DFT results

Ca6IrAu2 (P21/c)
functional: r²SCAN
volume: 30 Å³/atom

NbMo2 (Cmcm), at 2 GPa
functional: PBEsol
volume: 16 Å³/atom

Li5Ni3Ti2O10 (P-1)
functional: r2SCAN+U
volume: 9 Å³/atom

In3AlSb2As2 (R3m), under biaxial strain of +1.2% in the (0001) plane
functional: MACE-MPA-0 (machine-learned potential)
volume: 32 Å³/atom